Computed values

Within r2SCAN meta-GGA, indium molybdenum oxide (In2MoO6) (space group P4_2/mnm) is found to have a modulus of elasticity in shear of 74 GPa and an elastic modulus (E) of 197 GPa.
Within r2SCAN meta-GGA, Ba8Ag intermetallic (space group I4/mmm) is found to have a modulus of elasticity in shear of 5.5 GPa, an elastic modulus (E) of 13.7 GPa, a Poisson's ratio ν of 0.25, a theoretical density of 3.91 g/cc, a bulk modulus −V(∂P/∂V) of 9.0 GPa and an elastic anisotropy (universal index) of 0.55.